Calculated properties

GGA-PBEsol gives NaYbF3 in Pm-3m a volume of the conventional unit cell (Z = 1) of 78.98 Å³.

LAK predicts that C2 Mo1 Ta1 in P-6m2, No. 187 has a volume of the conventional unit cell (Z = 1) of 51.33 Å³.

r²SCAN gives Al1 Fe3 Si2 in P6/mmm, No. 191 a volume of the conventional unit cell of 80.76 Å³ and a number of atoms in the cell of 6.

PET-OMat-S (machine-learned potential) predicts that Co2 Si2 Ti1 in I4/mmm, No. 139 has a volume of the conventional unit cell (Z = 2) of 128.5 Å³ and a volume per atom of 12.85 Å³.

r²SCAN predicts that Ag3 In1 Pt4 in R-3m, No. 166 has a volume of the conventional unit cell (hexagonal axes, Z = 3) of 392.4 Å³.

r2SCAN+rVV10 predicts that Bi5 Na1 O18 Ta4 in Cm, No. 8 has a volume of the conventional unit cell of 741.4 Å³ and a number of atoms in the cell of 56.

MACE-MPA-0 (machine-learned potential) predicts that Ti6VFe2Pt3N3 in C2/m has a volume of the conventional unit cell of 383.0 Å³ and a number of formula units Z of 2.

PET-OMAD-S (machine-learned potential) predicts that Al1 N3 Sc1 Y1 in P3m1, No. 156 has a volume of the conventional unit cell (6 atoms) of 84.70 Å³.

r2SCAN+rVV10 gives C₄H₂₀I₈N₂O₄Sb₂ in P2₁/c, No. 14 a volume of the conventional unit cell (Z = 2) of 1294 Å³ and a volume per atom of 16.18 Å³.

r²SCAN predicts that C3 Sc1 Sn1 Ta1 Zr2 in P6₃mc, No. 186 has a volume of the conventional unit cell of 237.6 Å³ and a number of formula units Z of 2.

PET-OMAD-S (machine-learned potential) predicts that NaAgLi2S2 in P-4m2 has a volume of the conventional unit cell of 108.7 Å³ and a number of formula units Z of 1.

r²SCAN predicts that MgAuGa3 in P21/m has a volume of the conventional unit cell of 179.8 Å³ and a number of formula units Z of 2.

PET-OMat-S (machine-learned potential) predicts that Ga1 In3 in Cmmm, No. 65 has a volume of the conventional unit cell of 202.2 Å³, a number of formula units Z of 2 and a volume per atom of 25.28 Å³.

MACE-MPA-0 (machine-learned potential) gives Ag6AsPO8 in P23 a volume of the conventional unit cell (16 atoms) of 237.6 Å³.

r2SCAN-L gives GaAlN2 in R-3m a volume of the conventional unit cell (hexagonal axes) of 106.2 Å³, a number of formula units Z of 3 and a volume per atom of 8.851 Å³.

r²SCAN gives Ba5TlGe2 in I4/mcm a volume of the conventional unit cell of 1316 Å³ and a number of atoms in the cell of 32.

r2SCAN+U predicts that Co1 O2 Rb1 in Pbca, No. 61 has a volume of the conventional unit cell (Z = 16) of 1050 Å³.

PBEsol0 gives Ba1 O8 P2 Zr1 in P-3m1, No. 164 a volume of the conventional unit cell of 177.3 Å³ and a number of atoms in the cell of 12.

PET-OMAD-S (machine-learned potential) gives ordered Cd₀.₅Zn₀.₅O in P3m1, No. 156 a volume of the conventional unit cell (4 atoms) of 55.38 Å³.

AM05 gives ordered GaP₀.₂As₀.₆Sb₀.₂ in R3m, No. 160 a volume of the conventional unit cell (hexagonal axes, 30 atoms) of 715.9 Å³ and a volume per atom of 23.86 Å³.

GGA-PBEsol predicts that Cr1 Rb1 Se2 in R3m, No. 160 has a volume of the conventional unit cell (hexagonal axes) of 286.3 Å³ and a number of formula units Z of 3.

r²SCAN gives Dy1 Li7 S5 in P3m1, No. 156 a volume of the conventional unit cell of 228.4 Å³ and a number of atoms in the cell of 13.

CHGNet 0.3.0 (machine-learned potential) gives ordered Ba₀.₅Ca₀.₅TiO₃ in P4/mmm, No. 123 a volume of the conventional unit cell of 124.5 Å³ and a number of atoms in the cell of 10.

r2SCAN+rVV10 predicts that Be2 Mo1 N4 Zn1 in Pc, No. 7 has a volume of the conventional unit cell of 156.0 Å³ and a number of formula units Z of 2.